| Formula | Symmetry | System | Method | Remark | Result |
|---|---|---|---|---|---|
| Ba2AlBiSb | No. 59 | - | r²SCAN+rVV10 | - | Ba 5p PDOS per atom integrated over occupied states 6.0; barium 5p band centre (filled states only, Fermi level at zero) -14.17 eV; Al 3p PDOS per atom integrated over occupied states 2.3; Bi 6s PDOS per atom integrated over occupied states 1.7; bismuth 6s band centre (filled states only, Fermi level at zero) -11.08 eV; Bi 6p PDOS per atom integrated over occupied states 4.1 |
| NaSr4AuS4 | Cmcm | - | r²SCAN | with spin-orbit coupling | formation energy with respect to competing phases 35 meV per atom |
| MnPa2S6 | No. 58 | - | r²SCAN+rVV10 | - | calculated electronic band gap 1.08 eV |
| beta-Ga2O3 | C2/m | N on O's site next to Ti on Ga's site | HSE06 | N_O–Ti_Ga(+4) may not be converged | net magnetic moment of the defect with charge +4 0 Bohr magnetons |